With r2SCAN, we obtain for Y5AgAlBi (Fmmm) a unit cell volume of 1769 Å³, a number of atoms in the cell of 64 and a volume per atom of 27.64 Å³.
Calculations on Co$_{2}$NiFe (I4/mmm) with PBEsol yield a unit cell volume of 84.63 Å³, a number of formula units Z of 2 and a volume per atom of 10.58 Å³.
Calculations on Sr$_{2}$AlH$_{4}$I$_{3}$ (P2$_{1}$) with r2SCAN+rVV10 yield a unit-cell volume (20 atoms) of 538.4 Å³ and a volume per atom of 26.92 Å³.
With LDA, we obtain for BaPdSn (P6$_{3}$/mmc) a cell volume of 171.2 Å³ and a number of atoms in the cell of 6.